Computed values

Compound; Symmetry; Theory; Remark; Result
CsCl2; I4/mmm, No. 139; DFT (r2SCAN); -; "unit cell volume 473.4 Å³; number of atoms in the cell 12"
TlRuO4; C2/c, No. 15; DFT (r2SCAN); -; unit cell volume (24 atoms) 300.0 Å³
LiNbIrAl; F-43m; DFT (PBEsol); -; "unit cell volume (Z = 4) 228.7 Å³; volume per atom 14.29 Å³"
NbSiC2; P3m1, No. 156; PET-OMat-S (machine-learned potential); -; "unit cell volume 99.74 Å³; number of formula units Z 2; volume per atom 12.47 Å³"
Sc3ZrN; P21/m; DFT (r2SCAN); -; "unit cell volume (10 atoms) 192.7 Å³; volume per atom 19.27 Å³"
NdNi2Al3; P6/mmm; DFT (r2SCAN); -; "unit cell volume 97.98 Å³; number of atoms in the cell 6"
platinum digermanide (PtGe2); I4/mmm, No. 139; PET-OMAD-S (machine-learned potential); -; "unit cell volume 100.1 Å³; number of formula units Z 2; volume per atom 16.68 Å³"
Tl3AsS3; Cm, No. 8; r²SCAN+rVV10; -; "unit cell volume (14 atoms) 403.8 Å³; volume per atom 28.84 Å³"
2H-molybdenum diselenide; P6_3/mmc, No. 194; DFT-LDA; -; "unit cell volume 116.4 Å³; number of atoms in the cell 6"
IrAgCu; P3m1; DFT (PBEsol); -; unit cell volume (3 atoms) 42.09 Å³
WNbGeSi3; P4/mmm, No. 123; vdW-DF-cx; -; "unit cell volume (12 atoms) 172.5 Å³; volume per atom 14.37 Å³"
InMoO; P-3, No. 147; DFT (r2SCAN); -; "unit cell volume 836.2 Å³; number of formula units Z 16"
hexagonal close-packed lithium metal; -; DFT (PBEsol); -; "unit cell volume 40.15 Å³; number of atoms in the cell 2; volume per atom 20.07 Å³"
KVOF4; P21/c; r²SCAN+rVV10; -; "unit cell volume (Z = 4) 385.6 Å³; volume per atom 13.77 Å³"
CaIrAl; Pnma; DFT (PBE); -; "unit cell volume 235.1 Å³; number of formula units Z 4"
HfMn5O6; P-6; PET-OMat-S (machine-learned potential); not the ground state; "unit cell volume 150.2 Å³; number of formula units Z 1"
LiCu3TiSe4; P-43m, No. 215; hybrid DFT (HSE06); -; unit cell volume (Z = 1) 190.4 Å³
vanadyl difluoride (VOF2); Imm2, No. 44; MACE-MPA-0+D3(BJ) (machine-learned potential); doubtful: it relaxed to a cell whose proportions differ from the given one's by over 8%; unit cell volume (8 atoms) 108.7 Å³
Mn2Au3Si; P2_1/m, No. 11; DFT (r2SCAN); -; "unit cell volume 1220 Å³; number of atoms in the cell 72"
vanadium monoboride (VB); Fm-3m, No. 225; PET-OMAD-S (machine-learned potential); -; "unit cell volume 76.77 Å³; number of atoms in the cell 8"
silver diphosphide (AgP2); P2_1/c, No. 14; MACE-MPA-0+D3(BJ) (machine-learned potential); -; unit cell volume (Z = 4) 214.9 Å³
wurtzite LiF; P63mc; DFT-LDA; -; "unit cell volume 36.90 Å³; number of atoms in the cell 4"
Co7Ni; Fm-3m, No. 225; DFT (r2SCAN); -; unit cell volume (32 atoms) 344.0 Å³
Ni4AgSn; C2/m, No. 12; DFT (PBEsol); -; "unit cell volume (12 atoms) 153.8 Å³; volume per atom 12.81 Å³"
Gd2ZrO5; Cmcm, No. 63; DFT (r2SCAN); -; unit cell volume (Z = 4) 517.4 Å³
Sr2Zn3Ga4Pb; P-4m2, No. 115; DFT (PBEsol); -; "unit cell volume (10 atoms) 214.6 Å³; volume per atom 21.46 Å³"
Ag2HgGeTe3S; Cm; r²SCAN+rVV10; -; unit cell volume (16 atoms) 463.4 Å³
Mg3FeTe4; P-4m2, No. 115; DFT-LDA; -; "unit cell volume 241.9 Å³; number of formula units Z 1; volume per atom 30.23 Å³"
Mg2HgIn2Si; Pm, No. 6; DFT (PBEsol); -; "unit cell volume (Z = 2) 262.4 Å³; volume per atom 21.87 Å³"
Ti7C4O6; R-3m, No. 166; r²SCAN+rVV10; -; "unit cell volume (hexagonal axes) 555.9 Å³; number of formula units Z 3"
HfPtS2Se2; Pm, No. 6; DFT-LDA; -; unit cell volume (Z = 1) 121.7 Å³
K2TaF4Cl2; P4/mmm; DFT-LDA; doubtful: it relaxed to a cell whose proportions differ from the given one's by over 8%; unit cell volume (Z = 1) 175.8 Å³